Calculated properties

crystal	space group	method	polarised reflectance contrast ΔR at 555 nm [points]
Mg14Ti7O12N9	P3m1	r2SCAN meta-GGA	3